DFT results

At the EAM (force field) level, Fe2CuPt3Ni2 in Pmmm (remark: not the ground state) shows a cell volume V of 97.79 Å³ and a number of atoms in the cell of 8. According to PBE, LaNiBN in P4/nmm has a cell volume V of 104.8 Å³ and a number of formula units Z of 2. According to PET-MAD-S 1.6 (machine-learned potential), C49 TiSi₂ in Cmcm has a cell volume V (Z = 4) of 169.5 Å³. According to PBEsol, HfZrZnIn intermetallic in P4mm has a cell volume V (4 atoms) of 76.96 Å³ and a volume per atom of 19.24 Å³. At the HSEsol level, BaMg16Zn15Te32 in P1 shows a cell volume V of 1991 Å³ and a number of formula units Z of 1. At the r²SCAN level, NaScTi₂Se₂S₄ in C2/m shows a cell volume V (20 atoms) of 466.6 Å³. At the WC level, ω-Ti shows a cell volume V of 49.63 Å³, a number of atoms in the cell of 3 and a volume per atom of 16.54 Å³. At the r²SCAN+rVV10 level, Ti₂Se₃S₃ in Pm shows a cell volume V of 163.6 Å³ and a number of formula units Z of 1. At the HSE12 level, cubic perovskite BaBiO₃ shows a cell volume V of 82.12 Å³, a number of formula units Z of 1 and a volume per atom of 16.42 Å³. According to PBEsol, Cs₄RbCuO₂Te in P4/mmm has a cell volume V of 318.1 Å³ and a number of atoms in the cell of 9. According to PET-OMat-S (machine-learned potential), Sc₃In₂Al₂N₇ (scandium indium aluminum nitride) in R3̄m has a cell volume V (hexagonal axes) of 465.0 Å³ and a number of formula units Z of 3. At the PBE level, B₆AlSb₇ in R3 shows a cell volume V (hexagonal axes) of 831.5 Å³, a number of atoms in the cell of 42 and a volume per atom of 19.80 Å³.